{"compound": "Lu4Zr3O12", "space_group": "P1", "method": "r²SCAN", "mean net atomic charge of Lu from Bader analysis [e]": 2.21, "mean net atomic charge of Zr from Bader analysis [e]": 2.67, "mean net atomic charge of O from Bader analysis [e]": -1.40}
{"compound": "C14H10O6S", "space_group": "P21/m", "method": "r2SCAN+rVV10", "mean net atomic charge of C from Bader analysis [e]": 0.20, "mean net atomic charge of H from Bader analysis [e]": 0.22, "mean net atomic charge of O from Bader analysis [e]": -1.28, "mean net atomic charge of S from Bader analysis [e]": 2.66}